| compound | symmetry | theory | result |
|---|---|---|---|
| orthorhombic HfTi<sub>2</sub>NbN<sub>4</sub> | Pmm2 | PBEsol | cell volume 81.33 Å³; number of atoms in the cell 8 |
| monoclinic NiNbO<sub>4</sub> | C2/m | r2SCAN | volume of the unit cell 286.2 Å³; number of atoms in the cell 24 |
| orthorhombic RbLiCu<sub>2</sub>Br<sub>4</sub> | I222 | PBEsol | unit cell volume (16 atoms) 455.5 Å³ |
| cubic BaCuAs | P2<sub>1</sub>3 | revTPSS | unit cell volume 294.5 Å³; number of atoms in the cell 12 |
| monoclinic HfTi<sub>3</sub>Si<sub>4</sub> | Pm | MACE-MPA-0 (machine-learned potential) | cell volume V 245.9 Å³; number of formula units Z 2 |
| hexagonal indium orthophosphate | P6<sub>2</sub>22 | r2SCAN | conventional cell volume (18 atoms) 326.6 Å³ |
| monoclinic cupric molybdate | P2/c | r2SCAN+U | cell volume V 130.6 Å³; number of atoms in the cell 12; volume per atom 10.88 Å³ |
| La3Mg4Ni4 | Immm | r2SCAN | cell volume 462.4 Å³; number of formula units Z 2; volume per atom 21.02 Å³ |
| MnPt5Ga | P4/mmm | r2SCAN | unit cell volume 110.0 Å³; number of formula units Z 1 |
| tetragonal Ti<sub>2</sub>Cd | I4/mmm | LDA | unit-cell volume 102.1 Å³; number of formula units Z 2 |
| tetragonal InAlSb<sub>2</sub> | P-4m2 | RPBE | unit-cell volume (4 atoms) 136.6 Å³ |
| rhombohedral Al<sub>2</sub>B<sub>4</sub>N<sub>5</sub>Sb | R3 | LDA | unit cell volume (hexagonal axes, Z = 3) 343.0 Å³ |
| BiPS4 | Ibca | revPBE+D3 | conventional cell volume (Z = 16) 2150 Å³ |
| Li2NbAgB4 | P-6m2 | r2SCAN+rVV10 | cell volume (8 atoms) 86.32 Å³; volume per atom 10.79 Å³ |
| rhombohedral potassium metaniobate | - | LDA | conventional cell volume (hexagonal axes, 15 atoms) 186.2 Å³ |
| trigonal CdMg<sub>3</sub>S<sub>3</sub>Te | P3m1 | PET-MAD-S 1.6+D3(BJ) (machine-learned potential) | cell volume 202.8 Å³; number of formula units Z 1; volume per atom 25.35 Å³ |